baddeleyite-type HfO2, magnesium-on-hafnium substitution paired with a carbon-on-oxygen substitution; r²SCAN (remark: the host may rearrange around C_O–Mg_Hf(+4); C_O–Mg_Hf(+4) may not be converged; the host may rearrange around C_O(+6); C_O(+6) may not be converged); E_bind for (C_O–Mg_Hf)^4+ from C_O^6+ + Mg_Hf^2- (energy released on pairing) 3.96 eV
rutile SnO2, hydrogen at an interstitial site paired with a vacancy on the oxygen sublattice; r²SCAN; E_bind for (V_O–H_i)^3+ from V_O^2+ + H_i^1+ (energy released on pairing) -0.61 eV